First-principles data

At the PBEsol+DMFT level, a 2D sheet of Fe3GeTe2 in P6_3/mmc (2 monolayers) shows an electronic heat capacity coefficient of 109.38 mJ/(mol K²).